{"compound": "Cs2PtHgH6", "space_group": "P-3m1", "method": "DFT-r2SCAN", "H 1s electron count per atom (filled states)": 1.3, "mean energy of the filled hydrogen 1s states measured from the valence band edge [eV]": -1.79}
{"compound": "GdOBr", "space_group": "P4/nmm", "method": "r2SCAN+rVV10", "Br 4p electron count per atom (filled states)": 5.4, "mean energy of the filled bromine 4p states measured from the valence band edge [eV]": -1.48}
{"compound": "C8H20I4N2O2Pb", "space_group": "C2/c", "method": "r2SCAN+rVV10", "Pb 6p electron count per atom (filled states)": 1.6, "mean energy of the filled lead 6p states measured from the valence band edge [eV]": -3.39, "C 2p electron count per atom (filled states)": 2.8, "mean energy of the filled carbon 2p states measured from the valence band edge [eV]": -6.24, "O 2p electron count per atom (filled states)": 4.2, "mean energy of the filled oxygen 2p states measured from the valence band edge [eV]": -4.30}
{"compound": "CoNi5Cu2", "space_group": "I4/mmm", "method": "DFT-r2SCAN", "Co 3d electron count per atom (filled states)": 7.7, "centroid of the occupied Co 3d PDOS (E_F = 0) [eV]": -3.33, "Ni 3d electron count per atom (filled states)": 8.8, "centroid of the occupied Ni 3d PDOS (E_F = 0) [eV]": -2.24, "Cu 3d electron count per atom (filled states)": 9.8, "centroid of the occupied Cu 3d PDOS (E_F = 0) [eV]": -2.95}
{"compound": "Ni5O4(AsO4)2", "space_group": "C2", "method": "r2SCAN+U", "Ni 3d electron count per atom (filled states)": 8.1, "mean energy of the filled nickel 3d states measured from the valence band edge [eV]": -3.61, "As 4s electron count per atom (filled states)": 0.5, "mean energy of the filled arsenic 4s states measured from the valence band edge [eV]": -10.07, "As 4p electron count per atom (filled states)": 1.2, "mean energy of the filled arsenic 4p states measured from the valence band edge [eV]": -6.12}
{"compound": "Ti2Fe5SiB2", "space_group": "P4/mbm", "method": "DFT-r2SCAN", "B 2p electron count per atom (filled states)": 2.7, "centroid of the occupied B 2p PDOS (E_F = 0) [eV]": -4.17}
{"compound": "Sc8Co2Ag", "space_group": "Imm2", "method": "DFT-r2SCAN", "Sc 3d electron count per atom (filled states)": 1.9, "centroid of the occupied Sc 3d PDOS (E_F = 0) [eV]": -1.20, "Co 3d electron count per atom (filled states)": 7.9, "centroid of the occupied Co 3d PDOS (E_F = 0) [eV]": -1.84, "Ag 4d electron count per atom (filled states)": 9.7, "centroid of the occupied Ag 4d PDOS (E_F = 0) [eV]": -5.45}
{"compound": "SrPt2In5", "space_group": "Immm", "method": "DFT-r2SCAN", "Pt 5d electron count per atom (filled states)": 9.1, "centroid of the occupied Pt 5d PDOS (E_F = 0) [eV]": -3.43, "In 5s electron count per atom (filled states)": 1.1, "centroid of the occupied In 5s PDOS (E_F = 0) [eV]": -5.79, "In 5p electron count per atom (filled states)": 2.1, "centroid of the occupied In 5p PDOS (E_F = 0) [eV]": -3.40}
{"compound": "Nb2Ge", "space_group": "I4/mcm", "method": "DFT-r2SCAN", "Nb 4d electron count per atom (filled states)": 4.3, "centroid of the occupied Nb 4d PDOS (E_F = 0) [eV]": -2.30, "Ge 4s electron count per atom (filled states)": 1.2, "centroid of the occupied Ge 4s PDOS (E_F = 0) [eV]": -9.89, "Ge 4p electron count per atom (filled states)": 2.8, "centroid of the occupied Ge 4p PDOS (E_F = 0) [eV]": -4.01}
{"compound": "TaFeRu2", "space_group": "Fm-3m", "method": "DFT-r2SCAN", "Ta 5d electron count per atom (filled states)": 3.8, "centroid of the occupied Ta 5d PDOS (E_F = 0) [eV]": -3.35, "Fe 3d electron count per atom (filled states)": 6.3, "centroid of the occupied Fe 3d PDOS (E_F = 0) [eV]": -4.01, "Ru 4d electron count per atom (filled states)": 7.4, "centroid of the occupied Ru 4d PDOS (E_F = 0) [eV]": -2.96}
{"compound": "MoFeGaC", "space_group": "P-3m1", "method": "DFT-r2SCAN", "Mo 4d electron count per atom (filled states)": 5.2, "centroid of the occupied Mo 4d PDOS (E_F = 0) [eV]": -3.61, "Fe 3d electron count per atom (filled states)": 6.7, "centroid of the occupied Fe 3d PDOS (E_F = 0) [eV]": -2.85, "Ga 4s electron count per atom (filled states)": 1.1, "centroid of the occupied Ga 4s PDOS (E_F = 0) [eV]": -7.04}
{"compound": "TaSbF10", "space_group": "P-1", "method": "r2SCAN+rVV10", "Ta 5d electron count per atom (filled states)": 2.0, "mean energy of the filled tantalum 5d states measured from the valence band edge [eV]": -3.12, "Sb 5s electron count per atom (filled states)": 0.6, "mean energy of the filled antimony 5s states measured from the valence band edge [eV]": -6.95, "Sb 5p electron count per atom (filled states)": 0.8, "mean energy of the filled antimony 5p states measured from the valence band edge [eV]": -3.52}
{"compound": "Cs2WBr4F2", "space_group": "C2/m", "method": "r2SCAN+U+rVV10", "Cs 5p electron count per atom (filled states)": 6.0, "mean energy of the filled cesium 5p states measured from the valence band edge [eV]": -7.48, "W 5d electron count per atom (filled states)": 3.7, "mean energy of the filled tungsten 5d states measured from the valence band edge [eV]": -3.53, "Br 4p electron count per atom (filled states)": 5.5, "mean energy of the filled bromine 4p states measured from the valence band edge [eV]": -2.23}
{"compound": "La3YSb3", "space_group": "C2", "method": "r2SCAN+rVV10", "La 5d electron count per atom (filled states)": 2.2, "centroid of the occupied La 5d PDOS (E_F = 0) [eV]": -2.12, "La 4f electron count per atom (filled states)": 0.2, "centroid of the occupied La 4f PDOS (E_F = 0) [eV]": -1.74, "Y 4d electron count per atom (filled states)": 2.0, "centroid of the occupied Y 4d PDOS (E_F = 0) [eV]": -2.13}
{"compound": "Mg3Cu2Ga9", "space_group": "Immm", "method": "DFT-r2SCAN", "Cu 3d electron count per atom (filled states)": 9.7, "centroid of the occupied Cu 3d PDOS (E_F = 0) [eV]": -3.83, "Ga 4s electron count per atom (filled states)": 1.1, "centroid of the occupied Ga 4s PDOS (E_F = 0) [eV]": -6.86, "Ga 4p electron count per atom (filled states)": 2.5, "centroid of the occupied Ga 4p PDOS (E_F = 0) [eV]": -4.00}
{"compound": "Ca3Au4Zn2In2", "space_group": "P-3m1", "method": "DFT-r2SCAN", "In 5p electron count per atom (filled states)": 2.2, "centroid of the occupied In 5p PDOS (E_F = 0) [eV]": -2.93}
{"compound": "CaRh6Se8", "space_group": "R-3", "method": "DFT-r2SCAN", "Rh 4d electron count per atom (filled states)": 8.1, "centroid of the occupied Rh 4d PDOS (E_F = 0) [eV]": -2.75, "Se 4p electron count per atom (filled states)": 4.4, "centroid of the occupied Se 4p PDOS (E_F = 0) [eV]": -4.17}
{"compound": "Cs4Ag3F10", "space_group": "I4/mmm", "method": "DFT-r2SCAN", "Cs 5p electron count per atom (filled states)": 5.9, "centroid of the occupied Cs 5p PDOS (E_F = 0) [eV]": -6.54, "Ag 4d electron count per atom (filled states)": 9.4, "centroid of the occupied Ag 4d PDOS (E_F = 0) [eV]": -2.79, "F 2p electron count per atom (filled states)": 5.7, "centroid of the occupied F 2p PDOS (E_F = 0) [eV]": -3.28}
{"compound": "ordered LaRh2Sn1.5Ge0.5", "space_group": "P-4m2", "method": "DFT-r2SCAN", "La 5d electron count per atom (filled states)": 2.0, "centroid of the occupied La 5d PDOS (E_F = 0) [eV]": -2.39, "La 4f electron count per atom (filled states)": 0.2, "centroid of the occupied La 4f PDOS (E_F = 0) [eV]": -1.66, "Rh 4d electron count per atom (filled states)": 8.4, "centroid of the occupied Rh 4d PDOS (E_F = 0) [eV]": -2.45}
{"compound": "ZnGa8Al2", "space_group": "C2/m", "method": "DFT-r2SCAN", "Zn 3d electron count per atom (filled states)": 9.9, "centroid of the occupied Zn 3d PDOS (E_F = 0) [eV]": -7.96, "Ga 4s electron count per atom (filled states)": 1.2, "centroid of the occupied Ga 4s PDOS (E_F = 0) [eV]": -5.66, "Ga 4p electron count per atom (filled states)": 2.0, "centroid of the occupied Ga 4p PDOS (E_F = 0) [eV]": -4.13}
{"compound": "SrIrIn2Ga2", "space_group": "Pmma", "method": "DFT-r2SCAN", "Ga 4s electron count per atom (filled states)": 1.1, "centroid of the occupied Ga 4s PDOS (E_F = 0) [eV]": -6.43, "Ga 4p electron count per atom (filled states)": 2.1, "centroid of the occupied Ga 4p PDOS (E_F = 0) [eV]": -3.58}
{"compound": "Gd2CoSi2", "space_group": "C2/m", "method": "DFT-r2SCAN", "Si 3p electron count per atom (filled states)": 3.0, "centroid of the occupied Si 3p PDOS (E_F = 0) [eV]": -2.60}
{"compound": "C12H20", "space_group": "P-1", "method": "r2SCAN+rVV10", "C 2p electron count per atom (filled states)": 3.2, "mean energy of the filled carbon 2p states measured from the valence band edge [eV]": -4.90, "H 1s electron count per atom (filled states)": 0.7, "mean energy of the filled hydrogen 1s states measured from the valence band edge [eV]": -4.96}
{"compound": "La4AuGaO", "space_group": "Cmcm", "method": "DFT-r2SCAN", "La 5d electron count per atom (filled states)": 2.0, "centroid of the occupied La 5d PDOS (E_F = 0) [eV]": -1.89, "La 4f electron count per atom (filled states)": 0.2, "centroid of the occupied La 4f PDOS (E_F = 0) [eV]": -2.20, "Au 5d electron count per atom (filled states)": 9.5, "centroid of the occupied Au 5d PDOS (E_F = 0) [eV]": -4.83}
{"compound": "SbSe", "space_group": "P-3m1", "method": "r2SCAN+rVV10", "Sb 5s electron count per atom (filled states)": 1.9, "centroid of the occupied Sb 5s PDOS (E_F = 0) [eV]": -8.97, "Sb 5p electron count per atom (filled states)": 2.7, "Se 4p electron count per atom (filled states)": 4.4, "centroid of the occupied Se 4p PDOS (E_F = 0) [eV]": -3.43}
{"compound": "LaAgZnGa2", "space_group": "I-4m2", "method": "DFT-r2SCAN", "La 5d electron count per atom (filled states)": 2.2, "centroid of the occupied La 5d PDOS (E_F = 0) [eV]": -2.07, "La 4f electron count per atom (filled states)": 0.1, "centroid of the occupied La 4f PDOS (E_F = 0) [eV]": -1.58, "Ag 4d electron count per atom (filled states)": 9.7, "centroid of the occupied Ag 4d PDOS (E_F = 0) [eV]": -5.18}
{"compound": "CoGeIrO6", "space_group": "P-31c", "method": "r2SCAN+U", "Ir 5d electron count per atom (filled states)": 6.1, "mean energy of the filled iridium 5d states measured from the valence band edge [eV]": -4.88, "O 2p electron count per atom (filled states)": 4.9, "mean energy of the filled oxygen 2p states measured from the valence band edge [eV]": -3.79}
{"compound": "Ag2CdSiTe3S", "space_group": "Cm", "method": "r2SCAN+rVV10", "Ag 4d electron count per atom (filled states)": 9.9, "mean energy of the filled silver 4d states measured from the valence band edge [eV]": -3.95, "Cd 4d electron count per atom (filled states)": 10, "mean energy of the filled cadmium 4d states measured from the valence band edge [eV]": -8.97, "Si 3p electron count per atom (filled states)": 2.4, "Te 5s electron count per atom (filled states)": 1.8}
{"compound": "SrCdAs2O7", "space_group": "P-1", "method": "DFT-r2SCAN", "O 2p electron count per atom (filled states)": 5.0, "mean energy of the filled oxygen 2p states measured from the valence band edge [eV]": -2.16}
{"compound": "WMo5", "space_group": "C2/m", "method": "DFT-r2SCAN", "W 5d electron count per atom (filled states)": 4.8, "centroid of the occupied W 5d PDOS (E_F = 0) [eV]": -3.06, "Mo 4d electron count per atom (filled states)": 5.2, "centroid of the occupied Mo 4d PDOS (E_F = 0) [eV]": -3.02}
{"compound": "CuAu5Ge", "space_group": "C2/c", "method": "DFT-r2SCAN", "Cu 3d electron count per atom (filled states)": 9.8, "centroid of the occupied Cu 3d PDOS (E_F = 0) [eV]": -2.91, "Au 5d electron count per atom (filled states)": 9.7, "centroid of the occupied Au 5d PDOS (E_F = 0) [eV]": -4.48, "Ge 4s electron count per atom (filled states)": 1.6, "centroid of the occupied Ge 4s PDOS (E_F = 0) [eV]": -9.15}
{"compound": "L12 ZrAl3", "space_group": "Pm-3m", "method": "DFT-r2SCAN", "Zr 4d electron count per atom (filled states)": 3.6, "centroid of the occupied Zr 4d PDOS (E_F = 0) [eV]": -2.81, "Al 3p electron count per atom (filled states)": 2.1, "centroid of the occupied Al 3p PDOS (E_F = 0) [eV]": -4.08}